Cd₃ZnBa₂Ge₄ (space group C222) by vdW-DF3-opt1 → unit cell volume 473.6 Å³, number of atoms in the cell 20
Na₂LiRbSeS (space group Imm2) by r2SCAN → unit cell volume (24 atoms) 639.7 Å³, volume per atom 26.65 Å³
zinc orthoperiodate (Zn₅I₂O₁₂) (space group R3̄) by r2SCAN → unit cell volume (hexagonal axes, 57 atoms) 609.3 Å³
Hf₂O (space group Pnnm) by HSE06 → unit cell volume 91.81 Å³, number of formula units Z 2, volume per atom 15.30 Å³
Ga₂B₂NP₃ (space group P3m1) by PBEsol → unit cell volume (Z = 1) 112.1 Å³
InBi2Te4 (space group Pbam) by MACE-MPA-0 (machine-learned potential) (remark: doubtful: it relaxed to a cell whose proportions differ from the given one's by over 8%) → unit cell volume 508.6 Å³, number of formula units Z 2
lithium zinc germanate (Li₂ZnGeO₄) (space group Pmn2₁) by r2SCAN → unit cell volume 171.0 Å³, number of atoms in the cell 16
Sn₄Th₃Li₄ (space group Immm) by r2SCAN → unit cell volume (Z = 2) 521.6 Å³
Ca2PtO4 (space group Cmmm) by r2SCAN → unit cell volume (14 atoms) 201.5 Å³, volume per atom 14.39 Å³
ilmenite-type zinc metastannate by HSE06 → unit cell volume (hexagonal axes) 342.6 Å³, number of formula units Z 6
In₂CuAsS₂ (space group I4̄m2) by r2SCAN+D3(BJ) → unit cell volume 278.2 Å³, number of formula units Z 2
ScAlMg₃O₆ (space group Cm) by MACE-MPA-0 (machine-learned potential) → unit cell volume 263.3 Å³, number of atoms in the cell 22
hexagonal-diamond germanium by PBE → unit cell volume (4 atoms) 95.40 Å³
L10 iron platinum by LDA → unit cell volume (2 atoms) 25.96 Å³
Cr₉Mo₄ (space group R3̄m) by HSE06 → unit cell volume (hexagonal axes) 492.7 Å³, number of atoms in the cell 39
CSi₃ (space group P3m1) by r2SCAN → unit cell volume (Z = 2) 118.0 Å³, volume per atom 14.75 Å³